Calculated properties

compound  space group  functional  remark  result
Ga4Sb3As  I-42m  r²SCAN+SOC  The undoped crystal's own electrons and holes change the coefficient by 10 μV/K or more up to 10¹⁸ per cm³ at 600 K and up to 10¹⁹ at 900 K, and the second set's often at heavier doping and lower temperature too. Those values, of which some even have their sign reversed, hang on the gap, and on giving electrons and holes the same relaxation time. r2SCAN usually makes a gap too narrow. HSE06 gives these bands a gap of 0.73 eV  undoped Seebeck coefficient with scattering by density of states (300 K) -534 μV/K; undoped Seebeck coefficient with scattering by density of states (600 K) -265 μV/K; undoped Seebeck coefficient with scattering by density of states (900 K) -182 μV/K
Ba4As2S  I-42d  HSE06+SOC  -  undoped Seebeck coefficient with scattering by density of states (900 K) -649 μV/K
Ca6Si2O  Fm-3m  r²SCAN+SOC  The undoped crystal's own electrons and holes change the coefficient by 10 μV/K or more up to 10¹⁹ per cm³ at 600 K and up to 10²⁰ at 900 K, and the second set's often at heavier doping and lower temperature too. Those values, of which some even have their sign reversed, hang on the gap, and on giving electrons and holes the same relaxation time. r2SCAN usually makes a gap too narrow. HSE06 gives these bands a gap of 0.73 eV  undoped Seebeck coefficient with scattering by density of states (300 K) -716 μV/K; undoped Seebeck coefficient with scattering by density of states (600 K) -334 μV/K; undoped Seebeck coefficient with scattering by density of states (900 K) -215 μV/K
ZrTe3  P21/m  HSE06+SOC  -  undoped Seebeck coefficient with scattering by density of states (300 K) -32 μV/K; undoped Seebeck coefficient with scattering by density of states (600 K) -52 μV/K; undoped Seebeck coefficient with scattering by density of states (900 K) -67 μV/K
barium yttrium silver sulfide Ba2YAg5S6  C2/m  r²SCAN+SOC  -  undoped Seebeck coefficient with scattering by density of states (900 K) -787 μV/K
GaAl3P4  P-43m  r²SCAN+SOC  -  undoped Seebeck coefficient with scattering by density of states (900 K) -538 μV/K
anti-Ruddlesden-Popper Sr4Sb2O  I4/mmm  HSE06+SOC  -  undoped Seebeck coefficient with scattering by density of states (900 K) -612 μV/K
Na2Au  I4/mcm  r²SCAN+SOC  The undoped crystal's own electrons and holes change the coefficient by 10 μV/K or more up to 10²¹ per cm³ at 300 K, up to 10²¹ at 600 K and up to 10²¹ at 900 K, and the second set's often at heavier doping and lower temperature too. Those values, of which some even have their sign reversed, hang on the overlap, and on giving electrons and holes the same relaxation time. r2SCAN can close a real gap  undoped Seebeck coefficient with scattering by density of states (300 K) 1 μV/K; undoped Seebeck coefficient with scattering by density of states (600 K) 1 μV/K; undoped Seebeck coefficient with scattering by density of states (900 K) 1 μV/K
half-Heusler LaPdBi  -  HSE06+SOC  -  undoped Seebeck coefficient with scattering by density of states (300 K) 398 μV/K; undoped Seebeck coefficient with scattering by density of states (600 K) 211 μV/K; undoped Seebeck coefficient with scattering by density of states (900 K) 147 μV/K
strontium disulfide (SrS2)  I4/mcm  r²SCAN+SOC  -  undoped Seebeck coefficient with scattering by density of states (900 K) 720 μV/K
Ag2CdGeO4  I-4  r²SCAN+SOC  The undoped crystal's own electrons and holes change the coefficient by 10 μV/K or more up to 10²⁰ per cm³ at 300 K, up to 10²⁰ at 600 K and up to 10²¹ at 900 K, and the second set's often at heavier doping and lower temperature too. Those values, of which some even have their sign reversed, hang on the overlap, and on giving electrons and holes the same relaxation time. r2SCAN can close a real gap. HSE06 gives these bands a gap of 0.83 eV  undoped Seebeck coefficient with scattering by density of states (300 K) -100 μV/K; undoped Seebeck coefficient with scattering by density of states (600 K) -87 μV/K; undoped Seebeck coefficient with scattering by density of states (900 K) -82 μV/K
Y-Mg-Ga compound YMgGa  P-62m  r²SCAN+SOC  The undoped crystal's own electrons and holes change the coefficient by 10 μV/K or more up to 10²⁰ per cm³ at 300 K, up to 10²¹ at 600 K and up to 10²¹ at 900 K, and the second set's often at heavier doping and lower temperature too. Those values, of which some even have their sign reversed, hang on the overlap, and on giving electrons and holes the same relaxation time. r2SCAN can close a real gap. HSE06 gives these bands no gap  undoped Seebeck coefficient with scattering by density of states (300 K) 19 μV/K; undoped Seebeck coefficient with scattering by density of states (600 K) 23 μV/K; undoped Seebeck coefficient with scattering by density of states (900 K) 17 μV/K